DFT results

La$_6$N$_4$SO [No. 12] by DFT-PBEsol -> unit cell volume (Z = 2) 452.9 Å³
ScNbTe4 [P-6m2] by vdW-DF -> cell volume (Z = 1) 195.9 Å³
Au$_4$Ag$_2$ZnCd [No. 139] by HSE03 -> unit cell volume 281.0 Å³, number of atoms in the cell 16
CsSnBi [No. 36] by DFT-r2SCAN -> unit-cell volume 1058 Å³, number of formula units Z 8
InGa$_7$Se$_5$S$_3$ [No. 156] by HSE06+D3 -> unit-cell volume 392.5 Å³, number of formula units Z 1
MgY2Ag [Fm-3m] by N12 -> volume of the unit cell 399.4 Å³, number of formula units Z 4, volume per atom 24.96 Å³
TaCo2Cu [P4/mmm] by DFT-r2SCAN -> cell volume V 48.40 Å³, number of atoms in the cell 4
ZnPd2In [P63/mmc] by PET-OMat-S (machine-learned potential) -> volume of the conventional unit cell (8 atoms) 143.9 Å³
Rb$_2$K$_2$Ag$_2$AsP [No. 6] by PET-OMAD-S+D3(BJ) (machine-learned potential) -> cell volume V 218.7 Å³, number of formula units Z 1, volume per atom 27.34 Å³
HfAuAl [No. 194] by SevenNet-l3i5 (machine-learned potential) -> unit cell volume (Z = 2) 109.0 Å³
Pb$_2$ZnSnS$_4$ [No. 25] by PET-MAD-S 1.6 (machine-learned potential) -> conventional cell volume (8 atoms) 193.6 Å³
MoReS$_4$ [No. 187] by rev-vdW-DF2 -> volume of the conventional unit cell (Z = 1) 106.1 Å³, volume per atom 17.68 Å³
Cs$_2$PbHgCl$_6$ [No. 139] by PET-OMat-S (machine-learned potential) -> unit cell volume 686.6 Å³, number of formula units Z 2
LiBeAs [No. 129] by PBEsol+D3(BJ) -> unit cell volume 80.45 Å³, number of formula units Z 2
CaHfSb$_2$ [No. 160] by DFT-PBEsol -> volume of the conventional unit cell (hexagonal axes, 12 atoms) 327.4 Å³
SiC [Pbca] by DFT-HSE06 -> unit-cell volume 171.7 Å³, number of atoms in the cell 16, volume per atom 10.73 Å³